First-principles data

hybrid DFT (HSE06) run on CaIr4Si2 [P42/mnm], neutral Ir-on-Ca antisite, 28-atom cell finished: density of states within about 0.4 eV of the Fermi energy = 0.421 states/eV per atom